Simulation summary

Within DFT-r2SCAN, α-magnesium sesquicarbide is found to have an onset of strong absorption (10 per μm) of 3.277 eV, a reflectance at 589 nm of 20.54 %, a refractive index at 589 nm of 2.658, an extinction coefficient at 589 nm of 0.000, a refractive index at 193 nm of 1.215 and an extinction coefficient at 193 nm of 0.883. Hg2Cd2S3Se (space group Pmm2) was studied in DFT-r2SCAN, where its onset of strong absorption (10 per μm) equals 2.210 eV, its reflectance at 589 nm equals 23.91 %, its refractive index at 589 nm equals 2.839, its extinction coefficient at 589 nm equals 0.431, its refractive index at 193 nm equals 2.022 and its extinction coefficient at 193 nm equals 1.580.